PBEsol predicts that NbW2Re4 [No. 107] has a conventional cell volume (Z = 2) of 214.6 Å³.
r2SCAN+rVV10+SOC gives InGa2As2Sb [No. 8] a unit cell volume (24 atoms) of 633.4 Å³.
r2SCAN+U predicts that Ca16GeMo15O48 [No. 2] has a unit cell volume (Z = 1) of 953.6 Å³.
LDA gives CBrN [No. 44] a cell volume of 128.7 Å³ and a number of atoms in the cell of 6.
MACE-MPA-0 (machine-learned potential) gives Fe7Co [No. 65] a unit cell volume (16 atoms) of 189.3 Å³ and a volume per atom of 11.83 Å³.
PET-OMat-S (machine-learned potential) predicts that TaMnCoRh [I-4m2] (remark: doubtful: it relaxed to a cell whose proportions differ from the given one's by over 8%) has a unit cell volume of 112.9 Å³ and a number of atoms in the cell of 8.
PBE gives La2EuRh2Te2 [R-3m] a volume of the unit cell (hexagonal axes, Z = 3) of 615.9 Å³ and a volume per atom of 29.33 Å³.
AM05 predicts that PtTe [No. 166] has a volume of the conventional unit cell (hexagonal axes, 12 atoms) of 272.0 Å³.